formula; symmetry; case; theory; remark; result
NbClF8; Pcca; -; r2SCAN+rVV10; -; "energy above the convex hull 0.0 meV atom⁻¹; cohesive energy per atom 3.83 eV/atom; density 3.23 g/cm3"
titanium palladium nitride Ti3PdN; Imma; -; r2SCAN; -; "real part of the dielectric function at 633 nm 2.9; imaginary part of the dielectric function at 633 nm 21"
RhAu2Zn3 intermetallic; P4/mmm; (100) face, top layer half a plane of Zn, then RhAu2; r2SCAN; -; work function Φ 4.41 eV
WOCl4 (tungsten oxytetrachloride); I4; -; r2SCAN+rVV10 and r2SCAN; -; "frequency of the most intense IR-active phonon 820 1/cm; intensity of the strongest infrared line 1809 km/mol; infrared intensity sum 2794 km/mol; frequency of the highest polar LO mode 919 1/cm"
calcium lead telluride Ca3PbTe4; Cmmm; -; r2SCAN shifted to the HSE06 gap + spin-orbit coupling; -; "computed absorption onset energy minus bandgap 0.06 eV; E_onset (direct absorption, α = 10/μm) 2.58 eV; direct optical absorption coefficient α at λ = 589 nm 0.00 per μm; ideal solar cell efficiency for a 0.5 μm thick absorber with direct absorption only 14.6 %"
BiGa2SbO8; Cmmm; -; r2SCAN; -; "m_e* along a 0.16 mₑ; electron effective mass along [001] 0.19 mₑ; b-axis electron effective mass 0.22 mₑ"
ZnInGa6 intermetallic; P4/mmm; -; r2SCAN; -; "magnitude of C_Q(In) 30.6 MHz; highest zero-field quadrupole resonance frequency of the In nuclei 5.09 MHz"
iron cobalt germanide FeCo4Ge; Cmme; (001) face; r2SCAN; -; E_surf 1.30 J m⁻²
Ba2MgP2; Cmc21; electrons; r2SCAN + spin-orbit coupling; -; "Seebeck coefficient at 600 K and a carrier concentration of 1e+18 cm⁻³ -513 μV/K; Seebeck coefficient at 600 K and a carrier concentration of 1e+19 cm⁻³ -318 μV/K; Seebeck coefficient at 600 K and a carrier concentration of 1e+20 cm⁻³ -146 μV/K; Seebeck coefficient at 600 K and a carrier concentration of 1e+21 cm⁻³ -71 μV/K"
NaBa2O6At; Fm-3m; uniaxial [001] strain of -3.6%, laterally clamped; PET-MAD-S 1.6 (machine-learned potential); -; "strain energy 11.51 meV atom⁻¹; σ (uniaxial, tension positive) -7.277 GPa"
AmS2I2; P-1; -; r2SCAN+rVV10 shifted to the HSE06 gap; -; "computed absorption onset energy minus bandgap 0.11 eV; E_onset (direct absorption, α = 10/μm) 0.94 eV; direct optical absorption coefficient α at λ = 589 nm 17 per μm; ideal solar cell efficiency for a 0.5 μm thick absorber with direct absorption only 20.7 %"
Sc2RuNi intermetallic; Fm-3m; -; HSE06; doubtful: it includes the strain energy of another functional's geometry; heat of formation -0.69 eV/atom